Simulation summary

r2SCAN+D3(BJ) predicts that Na<sub>2</sub>HOBr in #11 has a volume of the unit cell (10 atoms) of 160.9 Å³ and a volume per atom of 16.09 Å³. HSE06 gives Co<sub>2</sub>AgAl<sub>2</sub> in #12 (remark: doubtful) a volume of the unit cell (Z = 2) of 142.4 Å³. rev-vdW-DF2 predicts that Mo<sub>2</sub>VTe<sub>6</sub> in #12 has a volume of the unit cell (18 atoms) of 464.9 Å³. PBE gives TaW<sub>2</sub>MoC<sub>4</sub> in #25 a volume of the unit cell (Z = 1) of 86.14 Å³. PBEsol predicts that CoGe in #221 has a volume of the unit cell of 23.96 Å³ and a number of formula units Z of 1. vdW-DF-cx predicts that CaMgGe in #216 has a volume of the unit cell of 308.8 Å³ and a number of atoms in the cell of 12. HSE06 predicts that CdSnGe2As4 in I-4 has a volume of the unit cell (Z = 2) of 429.7 Å³ and a volume per atom of 26.86 Å³. GFN1-xTB (tight binding) gives PtMoS4 in C2/m (remark: doubtful: it relaxed to a cell whose proportions differ from the given one's by over 8%) a volume of the unit cell of 208.4 Å³ and a number of formula units Z of 2.